Simulation summary

crystal, space group, case, theory, remark, result
orthorhombic La2TiO5, -, "La monovacancy, Wyckoff 4c, x = 0.14, y = 0.25, z = 0.56, in the chemical potential limit that most favors the defect", r2SCAN with HSE06 band edges, further charges may be stable, midgap formation energy 1.68 eV
MgZr3Ir4, R-3m, -, r2SCAN meta-GGA, -, ρλ along the worst axis 11.6 ×10⁻¹⁶ Ω m²; degree of transport spin polarisation 32 %
Ga2SiS, I-42d, n-type carriers, HSE06 with spin–orbit coupling, -, maximum power factor divided by relaxation time at 300 K 18 ×10¹⁰ W/(m K² s); maximum power factor divided by relaxation time at 600 K 65 ×10¹⁰ W/(m K² s); maximum power factor divided by relaxation time at 900 K 120 ×10¹⁰ W/(m K² s)
La3Bi2S, P-3m1, -, r2SCAN+rVV10, -, modulus of rigidity 34.4 GPa; elastic modulus 87.0 GPa; Poisson's ratio (μ) 0.26; density ρ 7.41 g/cm3; bulk modulus B 61.4 GPa; universal anisotropy 1.6
beta-silicon nitride, -, Al–C defect pair (Al_Si–C_Si), HSE06 hybrid DFT, C_Si(-4) can rearrange into a lower defect; some electrons of C_Si(-4) may be the host's own; C_Si(-4) may not be converged, "E_bind (Fermi level at the conduction band minimum, positive if bound) -1.35 eV"
thulium oxysulfide, P-3m1, -, r2SCAN meta-GGA, -, energy spacing of the two uppermost valence bands 0.00 eV
RbIrAsO6, P312, -, SCAN, -, "near-Fermi-level density of states (DOS, window half-width ≈ 0.2 eV) 0.323 states/eV per atom; near-EF spin polarization 64.51 %; largest single-site spin moment (m_max) 1.309 μB"
film of CsCl-type NdCd(111) on trigonal PtS2(0001), -, -, r2SCAN+rVV10 with HSE06 band edges, this method failed a lab check: a barrier's change between two metals on one substrate; 4f levels left out, φBn 0.583 eV; φBp 0.617 eV
Ba6Ru2ON6, R-3, -, r2SCAN meta-GGA, -, N c-axis RMS displacement at 298 K 0.132 Å; N RMS displacement ⊥ c at 298 K 0.108 Å
amorphous Al0.6Zr0.4O1.46N0.16 deposited on InAs, -, -, r2SCAN with hybrid band edges, a learned potential made the glass; this method failed its lab check, conduction band discontinuity (Al0.6Zr0.4O1.46N0.16 minus InAs) 3.157 eV; valence band discontinuity (barrier for holes from InAs into Al0.6Zr0.4O1.46N0.16) 2.363 eV
Y2Ti2O7, C2/m, -, r2SCAN meta-GGA, -, maximum phonon frequency 932 cm-1; highest zone-centre LO frequency 931 cm-1; centroid of the phonon DOS 364 cm-1; Debye temperature from the first moment of the phonon density of states 698 K; widest gap in the phonon density of states 43 cm-1; energy of zero-point lattice vibrations 67.7 meV per atom
zirconium ditelluride, R-3m, (0001) plane strained biaxially by +0.5%, DFT-LDA, without LO-TO splitting, highest phonon wavenumber at q = 0 (without LO–TO splitting) 216 cm-1
Ca3BiN, P63/mmc, -, r2SCAN+rVV10, without LO-TO splitting, highest phonon wavenumber at q = 0 (without LO–TO splitting) 608 cm-1
LaRh2NiB, P4/mmm, -, PBEsol+DMFT, -, highest long-lived on-site d-electron moment in the paramagnetic (PM) phase 0.038 μB; maximum equal-time d-shell moment 1.205 μB; mass enhancement factor 1.124
Na2LiTl3I6, C2/m, -, r2SCAN+rVV10, -, principal component of the electric field gradient at the sodium site 0.116 ×10²¹ V/m²; asymmetry parameter of the electric field gradient at Na 0.46; magnitude of the Na quadrupole coupling constant 0.292 MHz; Na NQR frequency ν_NQR (highest line) 0.151 MHz; principal component of the electric field gradient at the lithium site 0.016 ×10²¹ V/m²; asymmetry parameter of the electric field gradient at Li 0.22
AgCrTiS4, P2/m, -, r2SCAN meta-GGA, -, mean Bader effective charge QB of Ag 0.57 e; mean Bader effective charge QB of Cr 1.39 e; mean Bader effective charge QB of Ti 1.87 e; mean Bader effective charge QB of S -0.96 e